First-principles data

r2SCAN+rVV10 run on RbPrSe2 (R-3m) finished: highest lattice vibrational frequency = 198 1/cm, highest LO phonon frequency at Γ = 198 1/cm, average phonon frequency ⟨ω⟩ = 109 1/cm, T_D derived from the average phonon frequency = 209 K, max. phononic bandgap width = 0 1/cm, phonon zero-point energy E_ZP = 20.3 meV atom⁻¹